First-principles data

Boltzmann transport at a constant relaxation time (r2SCAN's bands fitted to HSE06's, with spin-orbit coupling) gives ZnGaAlSiN4 (space group I-4) (temperature: 600, bands: hse06, doping: 21) a doping-optimized n-type power factor at 600 K for a 10 fs scattering time of 12.9 μW/(cm K²), an n-type PF_max (best axis, 600 K, τ = 10 fs) of 14.1 μW/(cm K²), a thermoelectric power factor (PF) anisotropy ratio, best/worst axis, with electron doping optimized for the best axis (T = 600 K) of 1.3, a Seebeck coefficient at 600 K and a hole concentration of 10²¹ cm⁻³ in the constant relaxation time approximation of 237 μV/K, a conductivity mass for p-type doping of 10²¹ cm⁻³ at 600 K of 2.46 mₑ and a Fermi surface complexity factor at a hole concentration of 10²¹ cm⁻³ and 600 K of 4.4. DFT-r2SCAN predicts that La2Ru2Zn (space group C2/c) has a reflectance at 450 nm of 54 %, a reflectance at 550 nm of 54 %, a reflectance at 633 nm of 53 % and a reflectance at 650 nm of 53 %. r2SCAN+rVV10 gives Fr2LiAmI6 (space group Fm-3m) a magnitude of ms(Am) with SOC of 5.82 μB and a total spin moment M_spin with spin–orbit coupling (SOC) of 5.87 μB per formula unit. r2SCAN+rVV10 gives monoclinic SnZnAg2TeS3 (space group Cm, No. 8) a CBM effective mass of 0.14 mₑ. DFT-r2SCAN predicts that trigonal MoW6V2 (space group P-3m1, No. 164) has an imaginary dielectric function ε2 (interband only) at 3 eV of 21 and an imaginary dielectric function ε2 (interband only) at 5 eV of 24. DFT-r2SCAN predicts that tetragonal Zn2Ru2SrC (space group P4/mmm, No. 123) has a mean atoms-in-molecules (AIM) basin volume for Sr of 17.6 Å^3, a mean atoms-in-molecules (AIM) basin volume for Ru of 17.2 Å^3, a mean atoms-in-molecules (AIM) basin volume for Zn of 16.7 Å^3 and a mean atoms-in-molecules (AIM) basin volume for C of 10.5 Å^3. r2SCAN+rVV10 predicts that monoclinic ScYBrCl2 (space group C2/m, No. 12) has a ΔE_hull of 20 meV/atom, a cohesive energy Ec of 4.53 eV atom⁻¹ and a theoretical density of 3.52 g/cm³. DFT-r2SCAN predicts that Rh3Pt (space group C2/m) has a shortest Rh–Rh distance of 2.68 Å and a dNN(Rh–Pt) of 2.71 Å. r2SCAN+U shifted to the HSE06 gap predicts that rhombohedral Mn2Cm3Sb3O14 (space group R-3m, No. 166) has a n(E ⊥ c) at 589 nm of 2.08 and an index of refraction for c-polarized light (589 nm) of 2.09. HSE12s gives a tetragonal MgCaBa6(100) slab (space group I4/mmm, No. 139) (thickness t = 6.4 Å) a density of electronic states g(E) within roughly 0.2 eV on either side of the Fermi level of 0.911 states/eV per atom. DFT-r2SCAN gives orthorhombic K2BiI5O15 (space group Aem2, No. 39) an EFG Vzz (Bi) of -8.71 ×10²¹ V/m², an asymmetry parameter of the electric field gradient at Bi of 0.64, a magnitude of the Bi quadrupole coupling constant of 88.9 MHz and a highest nuclear quadrupole resonance frequency of bismuth of 14.3 MHz. r2SCAN+rVV10 gives Fm-3m ScS(100) on Pm-3m YAg(100) a work of separation (WoS) of 2.04 J m-2, a smallest cross-interface atomic separation of 2.68 Å and a Φ(ScS) − Φ(YAg) of -0.588 eV.